First-principles data

Task: estimate the PBEsol result for tetragonal Hf$_2$Zr$_2$C (P4/mmm).
Answer: energy of formation -0.28 eV per atom

Task: estimate the r2SCAN result for orthorhombic La$_3$Pd$_3$Zn (Cmcm).
Answer: wavelength (dip in reflectance) 410 nm and reflectance (dip in reflectance) 38 %

Task: estimate the r2SCAN+rVV10 result for AgHg7As16 (P1).
Answer: net moment 0.00 μB per atom

Task: estimate the HSE06 result for TaNbIr10 (C2/m).
Answer: energy of formation -0.51 eV per atom